DFT results

Q: What does r2SCAN+rVV10 shifted to the HSE06 gap give for C7H11LaN10O6 (I212121)?
A: The refractive index along the a axis at 589 nm is 1.73, the refractive index nb at 589 nm is 1.90 and the refractive index for 589 nm light polarised parallel to the c-axis is 1.63.